{"compound": "MoSTe", "space_group": "Cm, monoclinic", "system": "two-dimensional crystal, 2 layers", "method": "MACE-MPA-0+D3(BJ) (machine-learned potential)", "energy of cleavage [J m-2]": 0.53}
{"compound": "MoSeTe", "space_group": "Pm, monoclinic", "system": "two-dimensional crystal, 1 layer", "method": "LDA", "energy of cleavage [J m-2]": 0.35}
{"compound": "SiSSe", "space_group": "P3m1, trigonal", "system": "two-dimensional crystal, 3 layers", "method": "r2SCAN+D3(BJ)", "energy of cleavage [J m-2]": 0.35}
{"compound": "WS2 (tungsten disulphide)", "space_group": "P6_3/mmc, hexagonal", "system": "two-dimensional crystal, 3 layers", "method": "PET-MAD-S 1.6+D3(BJ) (machine-learned potential)", "energy of cleavage [J m-2]": 0.51}
{"compound": "AgP2BiSe6", "space_group": "R-3, rhombohedral", "system": "two-dimensional crystal, 1 layer", "method": "PBE+D3(BJ)", "energy of cleavage [J m-2]": 0.35}
{"compound": "Sn2SSe3", "space_group": "Pc, monoclinic", "system": "two-dimensional crystal, 2 layers", "method": "r2SCAN+D3(BJ)", "energy of cleavage [J m-2]": 0.30}
{"compound": "BiSbTe2Se", "space_group": "R3m, rhombohedral", "system": "two-dimensional crystal, 2 layers", "method": "PBE+D3(BJ)", "energy of cleavage [J m-2]": 0.49}
{"compound": "2H-tantalum(IV) sulfide", "system": "two-dimensional crystal, 1 layer", "method": "PBE+D3(BJ)", "energy of cleavage [J m-2]": 0.53}
{"compound": "Ti2CTe2", "space_group": "I4/mmm, tetragonal", "system": "two-dimensional crystal, 3 layers", "method": "rVV10", "energy of cleavage [J m-2]": 0.47}
{"compound": "PbSiN2", "space_group": "P3m1, trigonal", "system": "two-dimensional crystal, 1 layer", "method": "PET-OMat-S+D3(BJ) (machine-learned potential)", "energy of cleavage [J m-2]": 0.44}
{"compound": "HfSnSe4", "space_group": "C2/m, monoclinic", "system": "two-dimensional crystal, 2 layers", "method": "PBE+D3(BJ)", "energy of cleavage [J m-2]": 0.40}
{"compound": "ZrTiSeS5", "space_group": "Pm, monoclinic", "system": "two-dimensional crystal, 2 layers", "method": "PBE+D3(BJ)", "energy of cleavage [J m-2]": 0.43}
{"compound": "CdI2-type tin(IV) selenide", "system": "two-dimensional crystal, 2 layers", "method": "PET-MAD-S 1.6+D3(BJ) (machine-learned potential)", "energy of cleavage [J m-2]": 0.31}
{"compound": "Pt2Se3Te", "space_group": "P3m1, trigonal", "system": "two-dimensional crystal, 1 layer", "method": "PBE+D3(BJ)", "energy of cleavage [J m-2]": 0.83}
{"compound": "Th2SeS5", "space_group": "Pm, monoclinic", "system": "two-dimensional crystal, 1 layer", "method": "r2SCAN+rVV10", "energy of cleavage [J m-2]": 0.27}
{"compound": "CuCl (cuprous chloride)", "space_group": "P4_2/ncm, tetragonal", "system": "two-dimensional crystal, 2 layers", "method": "PBE+D3(BJ)", "energy of cleavage [J m-2]": 0.26}
{"compound": "alpha-tin(II) selenide", "space_group": "Pnma, orthorhombic", "system": "two-dimensional crystal, 2 layers", "method": "LDA", "remark": "doubtful", "energy of cleavage [J m-2]": 0.45}
{"compound": "As2Se3", "space_group": "C2/m", "system": "sheet, 2 layers", "method": "LDA", "energy of cleavage [J m-2]": 0.36}
{"compound": "beta-indium(II) selenide", "system": "two-dimensional crystal, 2 layers", "method": "r2SCAN+D3(BJ)", "energy of cleavage [J m-2]": 0.26}
{"compound": "InGaS2", "space_group": "R3m, rhombohedral", "system": "two-dimensional crystal, 3 layers", "method": "PET-OMAD-S+D3(BJ) (machine-learned potential)", "energy of cleavage [J m-2]": 0.45}
{"compound": "alpha-germanium(II) sulfide", "system": "two-dimensional crystal, 4 layers", "method": "rVV10", "remark": "doubtful: the k-mesh, or the interpolation on it, may be too coarse", "energy of cleavage [J m-2]": 0.52}
{"compound": "3R-molybdenum(IV) selenide", "system": "two-dimensional crystal, 4 layers", "method": "LDA", "energy of cleavage [J m-2]": 0.23}
{"compound": "InGaO2", "space_group": "R3m", "system": "sheet, 2 layers", "method": "PET-MAD-S 1.6+D3(BJ) (machine-learned potential)", "energy of cleavage [J m-2]": 0.62}
{"compound": "bulk Janus 3R-MoSSe", "system": "two-dimensional crystal, 4 layers", "method": "LDA", "energy of cleavage [J m-2]": 0.39}